r2SCAN predicts that LiBeF3 (C2) has a net magnetization of 0.00 Bohr magnetons per atom. r2SCAN+D4 gives Nb4Te4I3Cl9 (P1) a net magnetization of 0.00 Bohr magnetons per atom. r2SCAN predicts that LiAl3 (P6_3/mmc) has a net magnetization of 0.00 Bohr magnetons per atom. r2SCAN+D4 predicts that PNCl2 (Cmc21) has a net magnetization of 0.00 Bohr magnetons per atom.